First-principles data

ScIn2Al (space group I-4m2)
functional: DFT-r2SCAN
unit-cell volume (8 atoms): 169.4 Å³
volume per atom: 21.17 Å³

Li2MgPb (space group P63/mmc)
functional: PET-OMat-S (machine-learned potential)
unit-cell volume (8 atoms): 181.6 Å³

InSb (space group R-3m)
functional: DFT-PBEsol
volume of the unit cell (hexagonal axes): 165.2 Å³
number of formula units Z: 3

K3AlGa2Sb3H3 (space group Cm)
functional: DFT-PBEsol
unit cell volume (Z = 2): 604.1 Å³
volume per atom: 25.17 Å³

K3Y3Sb4 (space group I-43d)
functional: DFT-r2SCAN
volume of the conventional unit cell: 1484 Å³
number of atoms in the cell: 40

W2MoGa2 (space group P4/mbm)
functional: DFT-r2SCAN
unit-cell volume (Z = 2): 151.5 Å³

LaNi2PN (space group Cmcm)
functional: PET-MAD-S 1.6 (machine-learned potential)
cell volume: 272.2 Å³
number of atoms in the cell: 20

Tl4Nb4O13 (space group R3m)
functional: DFT-HSE06
volume of the conventional unit cell (hexagonal axes): 899.0 Å³
number of atoms in the cell: 63

Bi6Se4S2Te3 (space group P-1)
functional: PET-MAD-S 1.6+D3(BJ) (machine-learned potential)
unit-cell volume (15 atoms): 451.6 Å³
volume per atom: 30.11 Å³

B33 HfPt (space group Cmcm)
functional: DFT-r2SCAN
volume of the unit cell: 149.3 Å³
number of formula units Z: 4

Sb2Se2Te (space group R-3m)
functional: PBE+D3(BJ)
unit cell volume (hexagonal axes, 15 atoms): 418.4 Å³

Na3SiTe3 (space group P21/c)
functional: r2SCAN+rVV10
cell volume V (28 atoms): 850.1 Å³

Na2AgCu3O6 (space group P-1)
functional: r2SCAN+U
unit-cell volume: 134.8 Å³
number of formula units Z: 1

CdBeSSe (space group P3m1)
functional: DFT-PBE
unit-cell volume (Z = 1): 85.52 Å³
volume per atom: 21.38 Å³

RbCsMgBr3Cl (space group Imm2)
functional: DFT-PBEsol
cell volume V: 461.9 Å³
number of atoms in the cell: 14

AgTlGeBr6 (space group P312)
functional: DFT-HSE06
volume of the unit cell (Z = 1): 310.2 Å³